compound  symmetry  method  γ [mJ/(mol K²)]
Nb5Mn  P4/mmm, #123  PBEsol+DMFT  16.314